First-principles data

Q: What does r2SCAN+rVV10 give for AgAlSiTe4 (I-4) (at 300 K)?
A: The cubic forces at classical thermal displacements percent of harmonic is 19, the four phonon percent of heat carrying phonons scattering is 11 and the tunnelling percent of conductivity is 2.

Q: What does r2SCAN give for Mg2InVO6 (R3)?
A: The powder d is 9.29 pm/V, the largest d with pump and harmonic polarised alike is 11.3 pm/V and the Miller ratio is 0.140 pm/V.

Q: What does r2SCAN give for Sc5As4S (I4/m)?
A: The formation energy is -1.73 eV/atom.

Q: What does r2SCAN give for ZrVAl (Amm2)?
A: The states at the Fermi level per eV per atom of its element (Zr 4d) is 0.88, the states at the Fermi level per eV per atom of its element (V 3d) is 0.83 and the states at the Fermi level per eV per atom of its element (Al 3p) is 0.22.

Task: estimate the r2SCAN result for the 189Os Mössbauer resonance in Sr2LuOsO6 (P21/c).
Answer: isomer shift against a source of ¹⁸⁹Ir (Os) -0.11 mm/s

Q: What does r2SCAN give for Fr3Ca2H7 (I4/mmm)?
A: The gap slope with pressure is -46.9 meV/GPa, the calculated gap slope with log volume is 0.87 eV, the calculated least direct gap slope with log volume is 0.87 eV and the hydrostatic bulk modulus is 18.5 GPa.

Task: estimate the HSE06 result for NiNb2O6 (C2/m).
Answer: electronic permittivity 5.40, refractive index 2.32, birefringence 0.329, reflectance below the gap 0.159 and electronic polarisability 14.5 Å³ per formula unit

Q: What does r2SCAN + spin-orbit coupling give for hole-type charge carriers in ordered Hg0.5Cd0.25Zn0.25S (I-42m) (remark: The undoped crystal's own electrons and holes change the coefficient by 10 μV/K or more up to 10¹⁸ per cm³ at 900 K, and the second set's often at heavier doping and lower temperature too. Those values hang on the gap, and on giving electrons and holes the same relaxation time. r2SCAN usually makes a gap too narrow. HSE06 gives these bands a gap of 1.38 eV)?
A: The highest power factor over relaxation time (300 K) is 14 ×10¹⁰ W/(m K² s), the highest power factor over relaxation time (600 K) is 42 ×10¹⁰ W/(m K² s) and the highest power factor over relaxation time (900 K) is 72 ×10¹⁰ W/(m K² s).

Task: estimate the r2SCAN+rVV10 result for In2VTe4 (P-3m1).
Answer: mean Bader basin volume (In) 24.6 Å³, mean Bader basin volume (V) 13.8 Å³ and mean Bader basin volume (Te) 41.9 Å³

Task: estimate the r2SCAN result for PdCrPaO6 (P-31c).
Answer: electrons per atom (filled shells, Pa 5f) 1.6, band centre from the valence band top (filled shells, Pa 5f) -2.57 eV, electrons per atom (filled shells, O 2p) 4.7 and band centre from the valence band top (filled shells, O 2p) -3.34 eV

Task: estimate the r2SCAN result for Sc6Co16Si7 (Fm-3m).
Answer: log moment slope with log volume 2.69 and hydrostatic bulk modulus 162 GPa

Task: estimate the r2SCAN+rVV10 with HSE06 band edges result for Zr(0001) [P63/mmc] on top of LaYO3(110) [Pnma], lattice match 4 (remark: this method failed a lab check: a barrier's change between two metals on one substrate).
Answer: electron barrier 2.11 eV and hole barrier 4.25 eV

Task: estimate the r2SCAN result for TaPt8Al2 (C2/m).
Answer: colour CIELAB (L*) 79, colour CIELAB (a*) 0.00, colour CIELAB (b*) -1 and colour CIELAB (C*) 1

Task: estimate the PET-MAD-S 1.6 (machine-learned potential) result for La4Zr (R-3m) (at 2 GPa).
Answer: volume 30.7 Å³/atom

Q: What does AM05 give for Zr3TiN4 (Pmm2)?
A: The density of states within about 0.2 eV of the Fermi level is 0.278 states/eV per atom.

Q: What does HSE06 give for CaLa2FeO6 (C2/m)?
A: The sizes of the largest moments within atomic spheres (Fe) is 3.30 μB and the sizes of the largest moments within atomic spheres (O) is 0.12 μB.